Calculated properties

With DFT (r2SCAN), we obtain for Pt5GeSi in P4/mmm, No. 123 a plasma frequency of 2.55 eV, a √⟨v_F²⟩ of 5.74 ×10⁵ m/s, a resistivity–mean free path product (ρλ) of 44.4 ×10⁻¹⁶ Ω m², a minimum plasma frequency of 2.48 eV, a maximum Drude plasma frequency of 2.70 eV and a figure of merit ρλ along the optimal transport axis of 44.3 ×10⁻¹⁶ Ω m².

Calculations on AgCd2AlS4 in Pmn21, No. 31 with r2SCAN+rVV10 yield a crystallographic density Dx of 4.41 g/cm³ and an energy of cohesion of 3.58 eV atom⁻¹.

Calculations on Y2NpN4 in Pbam, No. 55 with DFT (r2SCAN) yield an energy above hull (E_hull) of 0.0 meV/atom, an energy of cohesion of 6.27 eV atom⁻¹, a crystallographic density Dx of 7.97 g/cm³ and an E_form (SOC) of -1.768 eV atom⁻¹.

Calculations on Zr7V(P2O7)8 in P-1, No. 2 with PBE0 yield a V/N of 14.7 Å^3/atom.

With r2SCAN + spin-orbit coupling, we obtain for electrons in Na2MgB4N4H20 in I41/a a thermoelectric power at 900 K and a carrier density of 1e+18 cm⁻³ of -659 uV/K, a thermoelectric power at 900 K and a carrier density of 1e+19 cm⁻³ of -461 uV/K, a thermoelectric power at 900 K and a carrier density of 1e+20 cm⁻³ of -265 uV/K and a thermoelectric power at 900 K and a carrier density of 1e+21 cm⁻³ of -83 uV/K.

With optPBE-vdW, we obtain for Na2Mg2AsSb in P4mm, No. 99 a V/N of 25.5 Å^3/atom.

With r2SCAN+rVV10, we obtain for C2H4N2O2 in P21/c, No. 14 an electron effective mass me* at 2° from a of 1.3 mₑ, an electron effective mass along b of 3.0 mₑ and an electron m* at 2° relative to the a–b plane normal of 4.9 mₑ.

Calculations on Zr2CTe in R3m with DFT (r2SCAN) yield a dip position in the reflection spectrum of 490 nm and a reflectance at the local minimum of the reflection spectrum of 37 %.